{"compound": "HfSTe", "space_group": "P3m1", "system": "nanosheet, N = 3 layers", "method": "PBE+D3(BJ)", "energy of cleavage [J/m2]": 0.45}
{"compound": "1T-tantalum disulfide", "system": "nanosheet, N = 4 layers", "method": "optB88-vdW", "energy of cleavage [J/m2]": 0.56}
{"compound": "TiSnS4", "space_group": "P2/m", "system": "nanosheet, N = 2 layers", "method": "DFT-LDA", "energy of cleavage [J/m2]": 0.30}
{"compound": "Hf2ZrSe6", "space_group": "C2/m", "system": "nanosheet, N = 2 layers", "method": "PBE+D3(BJ)", "energy of cleavage [J/m2]": 0.45}
{"compound": "3R-molybdenum diselenide", "system": "nanosheet, N = 4 layers", "method": "PBE+D3(BJ)", "energy of cleavage [J/m2]": 0.57}
{"compound": "HfTaSe4", "space_group": "P2/m", "system": "sheet, 2 layers", "method": "DFT-LDA", "energy of cleavage [J/m2]": 0.38}
{"compound": "epsilon-indium monoselenide", "space_group": "P-6m2", "system": "nanosheet, layer number N = 1", "method": "MACE-MPA-0+D3(BJ) (machine-learned potential)", "energy of cleavage [J/m2]": 0.28}
{"compound": "antimony triselenide", "space_group": "Pnma", "system": "nanosheet, layer number N = 1", "method": "PBE+D3(BJ)", "energy of cleavage [J/m2]": 0.55}